Computed values

crystal & symmetry & theory & remark & result \\
\hline
Mn$_4$La$_3$As$_3$O$_4$ & P4/mmm, tetragonal & r2SCAN+rVV10 & - & total magnetic moment per formula unit 0.00 μB \\
Bi2 Pd1 U1 & P4/nmm, no. 129 & HSE06 & - & total magnetic moment per formula unit 0.00 μB \\
SrRuO$_3$ (monostrontium ruthenate) & Imma, orthorhombic & vdW-DF-C09 & - & total spin moment per formula unit 1.72 μB \\
NiCaSi & Pnma, orthorhombic & r²SCAN & - & net moment 0.00 μB per formula unit \\
Ni2Fe3Co2 & Imm2 & HSE06 & another spin order may be lower & magnetic moment per formula unit 14.17 μB \\
C$_6$H$_6$FeN$_3$O$_2$S & P-1, triclinic & r2SCAN+rVV10 & - & magnetic moment per formula unit 0.00 μB \\
Ni$_2$BaGe & P6$_3$/mmc, hexagonal & r²SCAN & - & total spin moment per formula unit 0.00 μB \\
AlCuYP & P2$_1$/m, monoclinic & r2SCAN+rVV10 & - & magnetic moment per formula unit 0.00 μB \\
Al$_6$Be$_4$O$_{12}$S & I-43m, cubic & r²SCAN & - & magnetic moment 0.00 μB per formula unit \\
RuNbSi$_2$ & Immm, orthorhombic & r²SCAN & - & total spin moment per formula unit 0.00 μB \\
MnYB & P4/nmm, tetragonal & r²SCAN & the magnetic order is undecided & magnetic moment per formula unit 2.08 μB \\
Bi$_2$Ge$_3$Se$_6$ & P2$_1$/m, monoclinic & r2SCAN+D4 & - & net magnetic moment 0.00 μB/formula unit \\